First-principles data

| Compound | Space group | Functional | Result |
|---|---|---|---|
| Re₂PdBa₄O₁₂ | C2/m, No. 12 | r²SCAN + spin-orbit coupling | spin-orbit-induced spin splitting in the valence band 0.00 meV; coefficient α of the SOC-induced valence-band spin splitting 0.00 eV Å; conduction-band spin splitting 0.00 meV; linear spin-splitting coefficient of the conduction band 0.00 eV Å |
| RbC₂N₇O₆ | P1̄, No. 2 | r²SCAN + spin-orbit coupling | spin-orbit-induced spin splitting in the valence band 0.00 meV; coefficient α of the SOC-induced valence-band spin splitting 0.00 eV Å; conduction-band spin splitting 0.00 meV; linear spin-splitting coefficient of the conduction band 0.00 eV Å |
| CuYO₃ | Pnma, No. 62 | r²SCAN + spin-orbit coupling | spin-orbit-induced spin splitting in the valence band 0.00 meV; coefficient α of the SOC-induced valence-band spin splitting 0.00 eV Å; conduction-band spin splitting 0.00 meV; linear spin-splitting coefficient of the conduction band 0.00 eV Å |
| AlS₂H | Pm, No. 6 | r²SCAN + spin-orbit coupling | spin-orbit-induced spin splitting in the valence band 22 meV; conduction-band spin splitting 0.00 meV |